Calculated properties

formula, symmetry, functional, unit cell volume [Å³], number of atoms in the cell
Ca2LiP, "P6_3/mmc, No. 194", DFT (PBE), 209.5, 8